DFT results

C28H26CuN4O6 [P-1]
functional: r²SCAN+rVV10
E above hull: 180 meV per atom
cohesion energy: 5.10 eV atom⁻¹
mass density: 1.60 g/cm3

filled skutterudite YbCo4P12
functional: DFT (r2SCAN)
total magnetic moment per atom: 0.1 Bohr magnetons per atom

SiC [Cmmm], at 3 GPa
functional: PBEsol+D3(BJ)
lowest zone-center optical phonon frequency (negative if imaginary): 223.0 cm^-1

Mg(OH)F [Pnma]
functional: DFT (r2SCAN)
ω_max: 3830 cm^-1
frequency of the uppermost LO branch as q → 0: 3830 cm^-1
average phonon frequency: 688 cm^-1
Debye characteristic temperature from the first moment of the phonon spectrum: 1319 K
maximum phonon gap: 2879 cm^-1
zero-point energy: 127.9 meV per atom

LaRhZn [Pnma]
functional: DFT (r2SCAN)
nearest-neighbour Rh–Zn distance: 2.68 Å
nearest-neighbour La–Rh distance: 2.98 Å

Sr2WN3 [P-1]
functional: hybrid DFT (HSE06)
theoretical band gap: 1.7 eV

TaFeB2 [Pnma]
functional: DFT (r2SCAN)
compression modulus: 275 GPa

Ba2InNbO6 [Fm-3m], point defect K(Ba)
functional: DD-RSH-CAM
(+/0) donor level above the valence band: 1.17 eV
donor ionization energy (+/0): 5.11 eV
acceptor ionization energy (0/-): 1.38 eV
(0/-) acceptor level below the conduction band: 4.90 eV